Simulation summary

DFT (r2SCAN) gives Y2Ir3Al9 [Cmcm] an energy above the ground-state hull of 0.0 meV atom⁻¹, an energy of cohesion of 5.37 eV per atom, a total density of states (TDOS) at EF of 0.31 per eV per atom, a bare electronic specific heat coefficient γ of 10.2 mJ/(mol K²), a density of 7.14 g/cc and a ΔHf (incl. SOC) of -0.935 eV per atom.